Calculated properties

| Crystal | Space group | Functional | Sommerfeld coefficient γ [mJ/(mol K²)] |
|---|---|---|---|
| orthorhombic W₂RuNi | Pmm2 | PBEsol+DMFT | 9.584 |